First-principles data

Compound & Space group & Case & Functional & Root-mean-square displacement of Ge along one axis at 298 K by PBEsol [Å] \\
\hline
YGeB & I4$_1$md & element: Ge & PBEsol, harmonic & 0.062 \\